First-principles data

formula	symmetry	method	result
Ag₂HgSnTe₃S	No. 8	r²SCAN+rVV10	convex hull distance ΔE_hull 46 meV/atom; cohesion energy 2.81 eV per atom; crystallographic density Dx 6.44 g/cm^3; ΔHf (incl. SOC) -0.167 eV per atom
C₂₂H₂₈N₂O₄	No. 2	r²SCAN+rVV10	convex hull distance ΔE_hull 173 meV/atom; cohesion energy 4.76 eV per atom; crystallographic density Dx 1.36 g/cm^3
BaRu(BO₃)₂	No. 167	r2SCAN meta-GGA	convex hull distance ΔE_hull 69 meV/atom; cohesion energy 6.10 eV per atom; crystallographic density Dx 4.78 g/cm^3
MgCoF₅	No. 15	r²SCAN+U	convex hull distance ΔE_hull 37 meV/atom; crystallographic density Dx 3.54 g/cm^3